Task: estimate the r²SCAN result for Rh₃CuAl₄ (#47).
Answer: N(E) within ~0.2 eV of EF 0.384 states/eV per atom

Task: estimate the r2SCAN+SOC result for free holes in barium hexafluoroplatinate (#166) (remark: The holes are so heavy that they may hop rather than move in bands, which the calculation assumes).
Answer: largest ratio of power factor to scattering time at 300 K 2.9 ×10¹⁰ W/(m K² s), largest ratio of power factor to scattering time at 600 K 1.6 ×10¹⁰ W/(m K² s) and largest ratio of power factor to scattering time at 900 K 1.1 ×10¹⁰ W/(m K² s)

Task: estimate the MS-B86bl result for neutral interstitial bromine in NiTcBr₆ (#162) (24-atom cell, from the pure elements) (remark: doubtful: it includes the strain energy of another functional's geometry).
Answer: ΔEf 2.36 eV

Q: What does r2SCAN shifted to the HSE06 gap give for K₂VO₂(PO₄) (#14)?
A: The refractive index along the b axis at 589 nm is 1.67, the refractive index at 589 nm at 15° to the c axis is 1.69 and the n(589 nm) at 46° from the a axis is 1.73.

Task: estimate the HSE06 result for PbCuF₅ (#15).
Answer: calculated Eg (direct) 1.49 eV and bandgap calculated with spin–orbit coupling (SOC) 1.47 eV

Task: estimate the r2SCAN+rVV10 result for Fd-3m MgAl2O4(100) on I41/a BaMoO4(001).
Answer: d_min (film–substrate) 1.86 Å

Task: estimate the r²SCAN result for Pr₂W₃O₁₂ (#15) (remark: 4f levels left out).
Answer: calculated VBM–CBM gap 4.21 eV

Q: What does r2SCAN+U give for BaYZn₃CoO₇ (#36)?
A: The valence-band separation Ev1 − Ev2 within the VBM spin channel is 0.00 eV.

Task: estimate the r2SCAN+rVV10 with HSE06 band edges result for a vacancy on the selenium sublattice in In₂Te₂Se (#9).
Answer: E(0/-1) - E_VBM 1.48 eV, E_CBM - E(0/-1) 0.21 eV, E(-1/-2) - E_VBM 1.55 eV and E_CBM - E(-1/-2) 0.14 eV

Q: What does HSE06 give for ordered K₀.₇₅Na₀.₁₂₅Li₀.₁₂₅Si (#198)?
A: The net magnetic moment μ is 0.00 Bohr magnetons per atom.

Q: What does r²SCAN give for MgFeSn₄ (#140)?
A: The 11 component of the elastic stiffness tensor in Voigt notation is 116 GPa, the 12 component of the elastic stiffness tensor in Voigt notation is 22.6 GPa, the 13 component of the elastic stiffness tensor in Voigt notation is 29.4 GPa, the 33 component of the elastic stiffness tensor in Voigt notation is 108 GPa, the 44 component of the elastic stiffness tensor in Voigt notation is 29.5 GPa and the 66 component of the elastic stiffness tensor in Voigt notation is 42.2 GPa.

Q: What does r2SCAN with HSE06 band edges give for a nitrogen-on-oxygen substitution in silver orthosilicate (#86) (remark: further charges may be stable)?
A: The unpaired electron number in the q = 0 state is 1 and the unpaired electron number in the q = -1 state is 0.00.

Task: estimate the r2SCAN+U result for Mn₃Fe₃Te₂O₁₆ (#1).
Answer: effective mass of electrons at an angle of 3° to the crystallographic a axis 1.6 m_e, effective mass of electrons (3° from the normal to the a–c plane) 1.9 m_e and electron effective mass perpendicular to the ab plane 41 m_e

Q: What does r²SCAN give for YRu₂P₂ (#139)?
A: The superconducting energy gap is 0.059 meV, the London length λL is 54 nm, the coherence length ξ is 1400 nm, the phonon-enhanced Sommerfeld coefficient is 6.3 mJ/(K² mol of formula units), the N_↑(EF) + N_↓(EF) is 0.38 per eV per atom and the Drude plasma energy is 4.3 eV.

Q: What does r²SCAN give for LaHo₂TaO₇ (#63) (remark: 4f levels left out)?
A: The convex hull distance ΔE_hull is 0.0 meV atom⁻¹, the D_calc is 8.45 g/cm³ and the spin-orbit-corrected formation energy per atom is -3.737 eV atom⁻¹.

Task: estimate the r2SCAN+rVV10 shifted to the HSE06 gap result for ordered Cs₀.₅K₀.₅TlCl₂ (#10).
Answer: threshold energy for direct absorption of 1 per micrometer 4.65 eV, calculated absorption onset energy minus bandgap 0.52 eV, threshold energy for direct absorption of 10 per micrometer 5.25 eV, direct optical absorption coefficient α at λ = 589 nm 0.00 per μm and maximum theoretical PV efficiency for a 0.5-micrometer-thick absorber (direct absorption only) 0.0 %

Q: What does r2SCAN+rVV10 give for CsBi₂Cl₇ (#65)?
A: The 5p orbital population per Cs atom (occupied states) is 6.0, the DOS-weighted average of E − E_VBM over occupied Cs 5p states is -6.61 eV, the 6s orbital population per Bi atom (occupied states) is 2.0, the DOS-weighted average of E − E_VBM over occupied Bi 6s states is -9.26 eV, the 6p orbital population per Bi atom (occupied states) is 1.8 and the 3p orbital population per Cl atom (occupied states) is 5.5.

Q: What does r2SCAN+rVV10 give for non-crystalline titanium niobium silicon oxide (Nb/(Ti+Nb+Si) = 0.28, Si/(Ti+Nb+Si) = 0.13) (remark: a learned potential made the glass)?
A: The material density is 3.854 g/cm³, the modulus of elasticity is 89.182 GPa, the mean cationic coordination number ⟨CN⟩ is 5.312, the average bond length is 1.902 Å and the formation energy is -3.092 eV atom⁻¹.

Task: estimate the r²SCAN result for Tl₂CaO₄ (#63).
Answer: calculated Eg (direct) 0.59 eV and bandgap calculated with spin–orbit coupling (SOC) 0.36 eV

Q: What does r²SCAN give for the (112) facet of Mn₅Ga₂Si (#139)?
A: The work function is 4.23 eV.

Q: What does r²SCAN give for CaPd₂In₂ (#129)?
A: The Vzz at the Ca nucleus is 0.11 ×10²¹ V/m², the electric field gradient asymmetry η at the calcium nucleus is 0.00, the absolute value of the nuclear quadrupole coupling constant of calcium is 0.106 MHz and the highest-frequency Ca NQR line is 0.023 MHz.

Q: What does r2SCAN+rVV10 give for Cmcm TiSi2(001) on Fm-3m NaBr(100) (remark: this method failed a lab check: work of separation)?
A: The work of separation W_sep is 0.302 J/m².

Task: estimate the r²SCAN result for YbNiH3 (Pm-3m).
Answer: first-neighbor distance r(Ni–H) 1.74 Å and first-neighbor distance r(Yb–H) 2.47 Å

Task: estimate the r2SCAN+rVV10 result for C₄H₂₂Cl₃NdO₁₀ (#2).
Answer: Bader partial charge averaged over Nd sites 2.36 e, Bader partial charge averaged over H sites 0.47 e, Bader partial charge averaged over C sites 0.48 e, Bader partial charge averaged over O sites -1.24 e and Bader partial charge averaged over Cl sites -0.74 e